Simulation summary

CaNb6Ga (Cmcm) by PET-MAD, harmonic, at constant volume, on a structure that the potential relaxed and DFT didn't -> harmonic heat capacity at 298 K by a learned potential 192.8 J/(mol K)